First-principles data

| crystal | space group | theory | result |
|---|---|---|---|
| LaMg3P3 | P6_3/mmc, no. 194 | r2SCAN + SOC | valence spin splitting 0.00 meV; valence spin splitting coefficient α 0.00 eV Å; conduction spin splitting 0.00 meV; conduction spin splitting coefficient α 0.00 eV Å |
| Si | C2/m | r2SCAN + SOC | valence spin splitting 0.00 meV; valence spin splitting coefficient α 0.00 eV Å; conduction spin splitting 0.00 meV; conduction spin splitting coefficient α 0.00 eV Å |
| Ba2PoF2 | I4/mmm | r2SCAN + SOC | valence spin splitting 0.00 meV; valence spin splitting coefficient α 0.00 eV Å; conduction spin splitting 0.00 meV; conduction spin splitting coefficient α 0.00 eV Å |
| NaBaIF2 | P4mm, no. 99 | r2SCAN + SOC | valence spin splitting 0.00 meV; conduction spin splitting 0.00 meV; conduction spin splitting coefficient α 0.08 eV Å |
| KCuSe | Cmcm | r2SCAN + SOC | valence spin splitting 0.00 meV; valence spin splitting coefficient α 0.00 eV Å; conduction spin splitting 0.00 meV; conduction spin splitting coefficient α 0.00 eV Å |
| V2OF8 | P2/c, no. 13 | r2SCAN + SOC | valence spin splitting 0.00 meV; valence spin splitting coefficient α 0.00 eV Å; conduction spin splitting 0.00 meV; conduction spin splitting coefficient α 0.00 eV Å |
| BiPtO3 | P2_1/m, no. 11 | r2SCAN + SOC | valence spin splitting 0.00 meV; valence spin splitting coefficient α 0.00 eV Å; conduction spin splitting 0.00 meV; conduction spin splitting coefficient α 0.00 eV Å |
| YMg2MnH8 | P-3m1, no. 164 | r2SCAN + SOC | valence spin splitting 0.00 meV; valence spin splitting coefficient α 0.00 eV Å; conduction spin splitting 0.00 meV; conduction spin splitting coefficient α 0.00 eV Å |
| PaHTeS | R3m, no. 160 | r2SCAN + SOC | valence spin splitting 220 meV; conduction spin splitting 110 meV |
| Sr(HSeO3)2 | P-1 | r2SCAN + SOC | valence spin splitting 0.00 meV; valence spin splitting coefficient α 0.00 eV Å; conduction spin splitting 0.00 meV; conduction spin splitting coefficient α 0.00 eV Å |
| Ba3PbZr2O9 | P-3m1, no. 164 | r2SCAN + SOC | valence spin splitting 0.00 meV; valence spin splitting coefficient α 0.00 eV Å; conduction spin splitting 0.00 meV; conduction spin splitting coefficient α 0.00 eV Å |
| C17H10FN3O2 | P-1 | r2SCAN + SOC | valence spin splitting 0.00 meV; valence spin splitting coefficient α 0.00 eV Å; conduction spin splitting 0.00 meV; conduction spin splitting coefficient α 0.00 eV Å |
| BaYCuS3 | P2_1/m, no. 11 | r2SCAN + SOC | valence spin splitting 0.00 meV; valence spin splitting coefficient α 0.00 eV Å; conduction spin splitting 0.00 meV; conduction spin splitting coefficient α 0.00 eV Å |
| K3H2At3 | P-1 | r2SCAN + SOC | valence spin splitting 0.00 meV; valence spin splitting coefficient α 0.00 eV Å; conduction spin splitting 0.00 meV; conduction spin splitting coefficient α 0.00 eV Å |
| NaLiHfO3 | C2/c | r2SCAN + SOC | valence spin splitting 0.00 meV; valence spin splitting coefficient α 0.00 eV Å; conduction spin splitting 0.00 meV; conduction spin splitting coefficient α 0.00 eV Å |
| SrSnSeS | Pmm2, no. 25 | r2SCAN + SOC | valence spin splitting 19 meV; conduction spin splitting 160 meV |
| CaSb2O4 | C2/m | r2SCAN + SOC | valence spin splitting 0.00 meV; valence spin splitting coefficient α 0.00 eV Å; conduction spin splitting 0.00 meV; conduction spin splitting coefficient α 0.00 eV Å |
| Cd2Si2AsP3 | C2 | r2SCAN + SOC | valence spin splitting 3 meV; valence spin splitting coefficient α 0.17 eV Å; conduction spin splitting 1 meV; conduction spin splitting coefficient α 0.10 eV Å |
| Y3CuSiSe7 | P63 | r2SCAN + SOC | valence spin splitting 120 meV; conduction spin splitting 0.00 meV |
| Fr3KSe2 | P-4m2, no. 115 | r2SCAN + SOC | valence spin splitting 5 meV; valence spin splitting coefficient α 0.10 eV Å; conduction spin splitting 0.00 meV |
| Ag4ZrS4 | I-42m, no. 121 | r2SCAN + SOC | valence spin splitting 9 meV; conduction spin splitting 0.00 meV |
| Li3CoH6 | C2/m | r2SCAN + SOC | valence spin splitting 0.00 meV; valence spin splitting coefficient α 0.00 eV Å; conduction spin splitting 0.00 meV; conduction spin splitting coefficient α 0.00 eV Å |
| Fr3LaSb2O6 | P-3m1, no. 164 | r2SCAN + SOC | valence spin splitting 0.00 meV; valence spin splitting coefficient α 0.00 eV Å; conduction spin splitting 0.00 meV; conduction spin splitting coefficient α 0.00 eV Å |
| Fr2AuSbCl6 | Fm-3m | r2SCAN + SOC | valence spin splitting 0.00 meV; valence spin splitting coefficient α 0.00 eV Å; conduction spin splitting 0.00 meV; conduction spin splitting coefficient α 0.00 eV Å |
| Na4PbSi2Se6 | C2, no. 5 | r2SCAN + SOC | valence spin splitting 32 meV; conduction spin splitting 500 meV |
| Na3LiTi2Si4O14·2H2O | C2/c, no. 15 | r2SCAN + SOC | valence spin splitting 0.00 meV; valence spin splitting coefficient α 0.00 eV Å; conduction spin splitting 0.00 meV; conduction spin splitting coefficient α 0.00 eV Å |
| Ba3CeTh2P6 | C2/m, no. 12 | r2SCAN + SOC | valence spin splitting 0.00 meV; valence spin splitting coefficient α 0.00 eV Å; conduction spin splitting 0.00 meV; conduction spin splitting coefficient α 0.00 eV Å |
| Ca4SbI5 | C2/m, no. 12 | r2SCAN + SOC | valence spin splitting 0.00 meV; valence spin splitting coefficient α 0.00 eV Å; conduction spin splitting 0.00 meV; conduction spin splitting coefficient α 0.00 eV Å |
| Cs2NaTlAs2 | Ibam, no. 72 | r2SCAN + SOC | valence spin splitting 0.00 meV; valence spin splitting coefficient α 0.00 eV Å; conduction spin splitting 0.00 meV; conduction spin splitting coefficient α 0.00 eV Å |
| CsNaPbCl6 | P312, no. 149 | r2SCAN + SOC | valence spin splitting 21 meV; conduction spin splitting 0.00 meV |
| AuAsSe | Pca21 | r2SCAN + SOC | valence spin splitting 45 meV; conduction spin splitting 31 meV |
| BaCa2Ti2O7 | I4/mmm, no. 139 | r2SCAN + SOC | valence spin splitting 0.00 meV; valence spin splitting coefficient α 0.00 eV Å; conduction spin splitting 0.00 meV; conduction spin splitting coefficient α 0.00 eV Å |